According to r2SCAN, Dy<sub>2</sub>OS<sub>2</sub> [Pnma] (at 600 kelvin) has a cubic forces at classical thermal displacements percent of harmonic of 22, a four phonon percent of heat carrying phonons scattering of 9 and a tunnelling percent of conductivity of 9.
According to N12, CdHg3S3Te [R3m] (remark: without LO-TO splitting) has a top optical phonon of 253 cm⁻¹.